{"formula": "MgMnAu₂O₆", "sg": "C2/c, monoclinic", "xc": "r2SCAN+U shifted to the HSE06 gap", "zero-frequency electronic refractive index": 2.52, "ε_inf": 6.34, "refractive index at 589 nm": 2.76, "Δn(λ → ∞)": 0.529, "birefringence value (Δn) at λ = 589 nm": 0.674, "threshold energy for direct absorption of 1 per micrometer [eV]": 2.45}
{"formula": "Na₂BiGaBr₆", "sg": "R3, rhombohedral", "xc": "r2SCAN shifted to the HSE06 gap+SOC", "zero-frequency electronic refractive index": 2.19, "ε_inf": 4.77, "refractive index at 589 nm": 2.52, "Δn(λ → ∞)": 0.014, "birefringence value (Δn) at λ = 589 nm": 0.037, "threshold energy for direct absorption of 1 per micrometer [eV]": 1.81}
{"formula": "Na₂InF₅", "sg": "Cmcm, orthorhombic", "xc": "r2SCAN shifted to the HSE06 gap", "zero-frequency electronic refractive index": 1.35, "ε_inf": 1.82, "refractive index at 589 nm": 1.36, "Δn(λ → ∞)": 0.018, "birefringence value (Δn) at λ = 589 nm": 0.019, "Abbe number": 77}
{"formula": "Rb₂LiScCl₆", "sg": "Fm3̄m, cubic", "xc": "r2SCAN+rVV10 shifted to the HSE06 gap", "zero-frequency electronic refractive index": 1.73, "ε_inf": 2.99, "refractive index at 589 nm": 1.76, "Abbe number": 37, "threshold energy for direct absorption of 1 per micrometer [eV]": 5.46, "computed optical absorption onset relative to E_g [eV]": 0.11}
{"formula": "LiBaSbS₃", "sg": "Pbam, orthorhombic", "xc": "r2SCAN+rVV10 shifted to the HSE06 gap", "zero-frequency electronic refractive index": 2.31, "ε_inf": 5.31, "refractive index at 589 nm": 2.45, "Δn(λ → ∞)": 0.029, "birefringence value (Δn) at λ = 589 nm": 0.040, "Abbe number": 11}
{"formula": "Fr₂PdAs₂", "sg": "Cmcm, orthorhombic", "xc": "r2SCAN+rVV10 shifted to the HSE06 gap", "zero-frequency electronic refractive index": 2.76, "ε_inf": 7.61, "refractive index at 589 nm": 4.16, "Δn(λ → ∞)": 0.261, "birefringence value (Δn) at λ = 589 nm": 1.769, "threshold energy for direct absorption of 1 per micrometer [eV]": 1.96}
{"formula": "YAg₂InS₄", "sg": "Imma, orthorhombic", "xc": "r2SCAN shifted to the HSE06 gap", "zero-frequency electronic refractive index": 2.83, "ε_inf": 7.98, "refractive index at 589 nm": 3.07, "Δn(λ → ∞)": 0.101, "birefringence value (Δn) at λ = 589 nm": 0.135, "threshold energy for direct absorption of 1 per micrometer [eV]": 1.47}
{"formula": "KGaSe₂", "sg": "C2/c, monoclinic", "xc": "r2SCAN+rVV10 shifted to the HSE06 gap", "zero-frequency electronic refractive index": 2.21, "ε_inf": 4.90, "refractive index at 589 nm": 2.33, "Δn(λ → ∞)": 0.039, "birefringence value (Δn) at λ = 589 nm": 0.062, "Abbe number": 14}